DFT results

[r2SCAN with HSE06 band edges] TaV2/3C-SiC(100) Schottky contact (remark: this method failed its lab check): electron barrier height = 0.27 eV, hole barrier height = 1.95 eV
[r2SCAN with HSE06 band edges] Cr2AlC on 4H-SiC(0001) (remark: this method failed its lab check): electron barrier height = 1.28 eV, hole barrier height = 1.85 eV
[r2SCAN+rVV10 with HSE06 band edges] Fm-3m Pt(110) on Fddd Ag2SO4(111), fit 4 (remark: this method failed a lab check: a barrier's change between two metals on one substrate): electron barrier height = 1.86 eV, hole barrier height = 1.30 eV
[r2SCAN with HSE06 band edges] ScIr/4H-SiC(000-1) Schottky contact (remark: this method failed its lab check): electron barrier height = 1.48 eV, hole barrier height = 1.66 eV